Computed values

compound	space group	method	volume [Å^3/atom]
MgZr3N	Pm-3m	r²SCAN+SOC	18.4
ZrRu4Al3	P4/mmm	r2SCAN	14.3
Hf₂ZrSiC₄	#156	PET-OMat-S (machine-learned potential)	14.8
Sn₂In₂Te₅	#164	rVV10	33.1